First-principles data

1. LaCu2P2 (I4/mmm, No. 139): DFT-r2SCAN G 43.8 GPa, tensile modulus 115 GPa, Poisson ratio (ν) 0.31, density 6.38 g/cm^3, inverse volume compressibility 102 GPa, A^U 0.75
2. ScGe2(010) [Cmcm]/Ge(110) [Fd-3m] interface: r²SCAN+rVV10 minimum atom–atom distance between film and substrate 2.45 Å, interface dipole barrier 0.508 eV
3. MnPd2Pb (Fm-3m, No. 225), +2.4% biaxial strain in the (001) plane: DFT-HSE06 volume 17.7 A^3/atom
4. Y2Ni2Te (P-6m2, No. 187), (11-20) face, 4.0 Å film: HSE03 work function 3.77 eV
5. YIr (Pnma, No. 62): DFT-r2SCAN enthalpy of formation -0.79 eV atom⁻¹ [lab value: YIr (phase not stated): formation enthalpy -132 kJ/mol, or -0.683 eV/atom (298 K, high temperature calorimetry)]
6. scheelite-type erbium vanadate: DFT-r2SCAN electron effective mass m_n* (density of states) 3.2 m_e, effective DOS N_c (T = 300 K) 1.5e+20 cm^-3, energy difference between the first and second conduction bands 0.01 eV, hole effective mass m_h* 2.9 m_e, density-of-states mass m_d* for holes 5.8 m_e, effective density of states in the valence band at 300 K 3.5e+20 cm^-3
7. LaYP2 (P4/mmm), Ba substituting for Y, 1 in 8: DFT-HSE06 D(E) averaged from about 0.4 eV below to about 0.4 eV above E_F 0.264 states/eV per atom
8. LiH3NI (P21, No. 4), neutral Ar at an interstitial site (Ar_i), 48-atom cell, from the pure elements: HSE06+D3(BJ) (remark: doubtful: it includes the strain energy of another functional's geometry) formation energy E_f 0.82 eV
9. barium magnesium diphosphate (P21/c, No. 14): DFT-HSE06 ion-clamped dielectric constant 2.55, real part of the refractive index 1.60, optical birefringence 0.019, normal-incidence reflectivity from ε_∞ 0.053, α_el 12.2 Å³ per formula unit
10. Bi6GeTe10 (R-3m, No. 166), valence-band holes: r²SCAN with spin–orbit coupling (remark: The undoped crystal's own electrons and holes change the coefficient by 10 μV/K or more up to 10¹⁹ per cm³ at 300 K, up to 10²⁰ at 600 K and up to 10²⁰ at 900 K, and the second set's often at heavier doping and lower temperature too. Those values, of which some even have their sign reversed, hang on the gap, and on giving electrons and holes the same relaxation time. r2SCAN usually makes a gap too narrow. HSE06 gives these bands a gap of 0.02 eV) Seebeck coefficient at 900 K and a carrier concentration of 1e+18 cm⁻³ -18 μV K⁻¹, Seebeck coefficient at 900 K and a carrier concentration of 1e+20 cm⁻³ 117 μV K⁻¹
11. Y6Si2BiTe3 (C2/m, No. 12): r²SCAN+rVV10 intraband plasma frequency 2.86 eV, square root of the mean-square Fermi velocity 6.46 ×10⁵ m/s, resistivity–mean free path product (ρλ) 39.6 ×10⁻¹⁶ Ω m², smallest intraband plasma frequency 2.59 eV, largest principal value of ω_p 3.11 eV, product of bulk resistivity and mean free path (ρ_0λ) along the optimal axis 34.2 ×10⁻¹⁶ Ω m²
12. CeScNi2Ge2 (P-3m1, No. 164): DFT-r2SCAN electron occupation of the 3d subshell per nickel atom 8.9, centre of gravity of the occupied Ni 3d states with respect to the Fermi energy -1.91 eV, electron occupation of the 4s subshell per germanium atom 1.4, centre of gravity of the occupied Ge 4s states with respect to the Fermi energy -8.90 eV, electron occupation of the 4p subshell per germanium atom 3.2, centre of gravity of the occupied Ge 4p states with respect to the Fermi energy -2.78 eV